Computed values

formula & symmetry & method & remark & result \\
\hline
NbAs$_2$ & C2/m, #12 & PBE & - & cell volume (12 atoms) 220.5 Å³ \\
Tl2HgF4 & I4/mmm & r²SCAN+rVV10 & - & unit cell volume 273.8 Å³; number of formula units Z 2; volume per atom 19.56 Å³ \\
Ge5SnS5Se & Pm & PBEsol & - & unit cell volume 245.8 Å³; number of atoms in the cell 12 \\
PbCdSeS & R3m & PBEsol & - & conventional cell volume (hexagonal axes, 12 atoms) 294.3 Å³; volume per atom 24.52 Å³ \\
CuInGeS$_4$ & I$\bar{4}$, #82 & LDA & - & volume of the unit cell 292.6 Å³; number of formula units Z 2 \\
Zn$_5$FeScO$_8$ & R3m, #160 & r²SCAN+U & - & unit cell volume (hexagonal axes, Z = 3) 525.6 Å³ \\
Na$_4$SrAs$_2$ & R$\bar{3}$m, #166 & MACE-MPA-0 (machine-learned potential) & - & unit cell volume (hexagonal axes) 539.0 Å³; number of atoms in the cell 21; volume per atom 25.67 Å³ \\
B-V$_2$O$_5$ & C2/c, #15 & CHGNet 0.3.0 (machine-learned potential) & - & cell volume V 300.6 Å³; number of formula units Z 4; volume per atom 10.74 Å³ \\
HfTiC$_2$ & P3m1, #156 & PET-OMAD-S (machine-learned potential) & - & cell volume V 53.64 Å³; number of formula units Z 1 \\
Zr$_2$Ir$_2$Sn & P4/mbm, #127 & PBE & - & unit-cell volume 192.7 Å³; number of atoms in the cell 10 \\
Pb$_3$Sn$_2$S$_2$Se$_3$ & R3m, #160 & vdW-DF3-opt1 & - & conventional cell volume (hexagonal axes) 805.2 Å³; number of formula units Z 3 \\
Ni2InCuSn4 & P-3m1 & r2SCAN & - & volume of the conventional unit cell (8 atoms) 158.0 Å³ \\
K$_4$Ca$_2$Cd$_2$Bi$_3$Sb & Fmm2, #42 & HISS & - & conventional cell volume 1742 Å³; number of formula units Z 4 \\
Al$_3$AgSn & Cm, #8 & SevenNet-l3i5 (machine-learned potential) & - & cell volume (Z = 2) 191.8 Å³ \\
RbMgBi & P4/nmm & r²SCAN+rVV10 & - & cell volume (6 atoms) 211.1 Å³ \\
Pt$_7$Ni & Fm$\bar{3}$m, #225 & HSE06 & doubtful: the run may have ended in a false, metastable or unconverged electronic or spin state & unit cell volume 473.6 Å³; number of atoms in the cell 32 \\
GaScIn2N4 & C2/m & r²SCAN+D3(BJ)-ATM & - & cell volume V 183.4 Å³; number of formula units Z 2 \\
ScHfGe$_4$ & Pm, #6 & SevenNet-0 (machine-learned potential) & - & volume of the conventional unit cell 110.7 Å³; number of formula units Z 1 \\
HfRe & Pm$\bar{3}$m, #221 & PBEsol & - & unit cell volume (2 atoms) 34.04 Å³ \\
CsMnBr$_3$ & P6$_3$/mmc, #194 & SOGGA & not the ground state & unit cell volume (10 atoms) 311.4 Å³; volume per atom 31.14 Å³ \\
La3IrO7 & Cmcm & SevenNet-0 (machine-learned potential) & - & cell volume (Z = 4) 652.3 Å³ \\
SrBaZrVO6 & F-43m & MACE-MPA-0 (machine-learned potential) & - & conventional cell volume (Z = 4) 547.5 Å³ \\
SnS$_2$ & Fd$\bar{3}$m, #227 & PET-OMAD-S (machine-learned potential) & - & cell volume V (48 atoms) 1100 Å³ \\
HfTeO4 & Cmmm & PBEsol & - & unit-cell volume 159.6 Å³; number of formula units Z 2 \\